First-principles data

Crystal, Space group, System, Functional, Phonon thermal conductivity in the a direction inside one 100 nm grain [W/m-K], Phonon thermal conductivity in the b direction inside one 100 nm grain [W/m-K], κL along c in a single 100 nm grain [W/m-K]
tetragonal RuSnSbO₆, No. 102, at 300 kelvin, r2SCAN, 15, 15, 18
orthorhombic Nb₂Mg₃O₈, No. 64, at 300 kelvin, r2SCAN, 6.2, 4.3, 5.9
Sr3Al2O6, I4/mmm, at 300 K, r2SCAN, 7.8, 7.8, 3.8
olivine-type SnCa₂S₄, -, at 300 kelvin, r²SCAN+rVV10, 1.5, 2.5, 2.6
orthorhombic Sc₂MnTeO₈, No. 65, at 300 kelvin, r²SCAN+U, 12, 8.6, 17
monoclinic Mg₄CuO₅, No. 12, at 600 kelvin, r2SCAN, 4.2, 5.8, 6.1
hexagonal CoSr₃N₃, No. 176, at 600 kelvin, r2SCAN, 1.6, 1.6, 2.6
Zn2MoO4(TeO3), P21, at 300 K, r2SCAN, 1.4, 1.1, 1.1